DFT (r2SCAN) gives TlU2O6 (space group Cmme) a density of 8.35 g/cm³, an energy above competing phases of 37 meV/atom and a cohesive energy of 6.30 eV/atom.